Compound, Space group, Theory, Remark, Magnetic moment per formula unit [μB]
AgNiF3, R-3, r²SCAN, the magnetic order is undecided, 0.00